Q: What does GGA-PBEsol give for Ge₅SSe₃Te in R3m (at 2 GPa)?
A: The dilatation ΔV/V is -3.667 %.

Task: estimate the r²SCAN result for NiAg₂Cu₄ in R3m (at 5 GPa).
Answer: dilatation ΔV/V -3.165 %

Q: What does HSE give for CdHg₃MgTe₅ in R3m (at 4.5 GPa)?
A: The dilatation ΔV/V is -8.733 %.

Task: estimate the HSE result for InBNP in P3m1 (at 5 GPa).
Answer: dilatation ΔV/V -3.222 %

Task: estimate the GGA-PBEsol result for MgPb₂ZnS₄ in I-4 (at 1 GPa) (remark: doubtful: the cells may differ in a second way, such as a distortion that only some of them made, so their differences needn't come from the stated change).
Answer: dilatation ΔV/V -14.57 %